tetragonal Ca3AgGa2 (space group P4/mmm) by r²SCAN => computed band gap E_g 0.00 eV
RbBeCl3 (space group Cmc21) by LDA => computed band gap E_g 4.82 eV
W2Mo3S2Se8, substitutional tantalum impurity at the tungsten site (next to 6 Se) in a sheet, 16.7% Ta by GGA-PBEsol => computed largest energy gap near the Fermi level 1.508 eV, computed HOMO-LUMO gap 0.000 eV
tetragonal AcSF (space group P4/nmm) by r²SCAN => Ac-site V_zz 3.63 ×10²¹ V/m², EFG asymmetry (Ac) 0.00, S-site V_zz -2.01 ×10²¹ V/m², EFG asymmetry (S) 0.00, abs(C_Q) for S 3.38 MHz, highest pure quadrupole resonance frequency of sulfur 1.69 MHz
braunite (Mn7SiO12), at 300 K by r²SCAN+U => phonon thermal conductivity along the a axis 3.0 W/(m K), κ_L,b 3.0 W/(m K), LTC along the c-axis 3.5 W/(m K)
(001)-oriented tetragonal Rh2MoO6 surface (space group P4_2/mnm), 13.5 Å film by LDA => work function 4.55 eV
orthorhombic VMoNiIr (space group Pmmm), 193Ir Mössbauer effect by r²SCAN => chemical isomer shift of Ir relative to iridium metal 1.64 mm/s
(001)-oriented tetragonal Tc5Si3 surface (space group I4/mcm) by r²SCAN => work function 4.55 eV